r2SCAN predicts that HfCu2Te3 (C2/m) has a total spin moment per formula unit of 0.00 μB.
LDA+U predicts that cubic perovskite MnTlF3 has a total spin moment per formula unit of 0.00 μB.
r2SCANh predicts that Ca15ScAsO48Se15 (P1) has a total spin moment per formula unit of 0.00 μB.
r2SCAN gives TiPbSr2O6 (P2_1/c) a total spin moment per formula unit of 0.00 μB.
GAM gives Al5RuU (P4/mmm) (remark: not the ground state) a total spin moment per formula unit of 2.58 μB.
r2SCAN gives Li4MnO3 (R-3m) a total spin moment per formula unit of 0.00 μB.
PBEsol predicts that InTl5Sr2 (Amm2) has a total spin moment per formula unit of 0.00 μB.
r2SCAN+U+rVV10 gives B2 RbCl a total spin moment per formula unit of 0.00 μB.
HISS gives GdIr (P63/mmc) (remark: another spin order may be lower) a total spin moment per formula unit of 7.19 μB.
r2SCAN predicts that MnNa3As2 (Ibam) has a total spin moment per formula unit of 4.00 μB.
r2SCAN predicts that Na2RuF6 (P-31m) has a total spin moment per formula unit of 0.00 μB.
r2SCAN+U predicts that Ni2NaKO4 (P-1) has a total spin moment per formula unit of 0.00 μB.